## a-Al0.42Mg0.24Hf0.22Y0.12Ox
r2SCAN+rVV10 results
remark: a learned potential made the glass
vibrational entropy at 300 K: 2.01 k_B per atom
E_ZPE: 77.2 meV/atom

## rhombohedral BTO (BaTiO3), under 16 GPa
DFT (PBEsol) results
frequency of the lowest Γ-point optical mode (negative values denote imaginary frequencies): 134.7 1/cm
directionally averaged linear coefficient of thermal expansion (CTE) at 300 K: 7.174 10⁻⁶/K
in-plane (⊥ c) coefficient of linear thermal expansion at 300 K: 7.170 10⁻⁶/K
CTE ∥ c at 300 K: 7.181 10⁻⁶/K
average Grüneisen parameter at 300 K: 1.910
Cp (300 K): 99.20 J/(mol K)
expt.: BaTiO3 (P4mm) at ambient pressure: linear thermal expansion coefficient 10.2 10⁻⁶/K (ceramic, 296 K), linear thermal expansion coefficient 15.7 10⁻⁶/K (single crystal, in the basal plane, 277 to 293 K), linear thermal expansion coefficient 6.2 10⁻⁶/K (single crystal, along c, 277 to 293 K); BaTiO3 (tetragonal perovskite, P4mm) at ambient pressure: Grüneisen parameter 1 (293 K); BaTiO3 (tetragonal, P4mm) at ambient pressure: heat capacity 102 J/(mol K)

## Y2Sc3Sb2 [No. 12]
r2SCAN+rVV10 results
energy above the ground-state hull: 102 meV/atom
atomisation energy per atom: 4.63 eV/atom
density of states at the Fermi energy: 0.58 per eV per atom
band-structure Sommerfeld coefficient γ_band: 9.52 mJ/(mol K²)
mass per unit volume: 5.07 g/cc
formation energy E_f calculated with spin–orbit coupling (SOC): -0.780 eV/atom

## L12 TiCo3 [No. 221]
PBEsol+DMFT results
Sommerfeld constant: 22.828 mJ/(mol K²)